DFT results

| compound | space group | functional | result |
|---|---|---|---|
| Zn2Pd2Mg | P-3m1 | HSE06 | cell volume (Z = 1) 85.00 Å³; volume per atom 17.00 Å³ |
| AlHf5 | P-62m | PET-MAD-S 1.6 (machine-learned potential) | cell volume (6 atoms) 127.8 Å³ |
| Ag2RaS2 | I41/amd | r²SCAN | cell volume 571.4 Å³; number of formula units Z 4 |
| CdK2GeSe4 | I-4 | r²SCAN+SOC | unit cell volume (16 atoms) 492.0 Å³ |
| HfWO5 | Pm | r²SCAN | unit cell volume 95.21 Å³; number of formula units Z 1; volume per atom 13.60 Å³ |
| Ta17SbN30 | Amm2 | r²SCAN | unit-cell volume (Z = 2) 1234 Å³ |
| In4NPAs2 | R3m | GGA-PBE | unit cell volume (hexagonal axes) 605.6 Å³; number of atoms in the cell 24 |
| zinc-blende SiGe | F-43m | GFN1-xTB (tight binding) | unit-cell volume (8 atoms) 185.1 Å³; volume per atom 23.14 Å³ |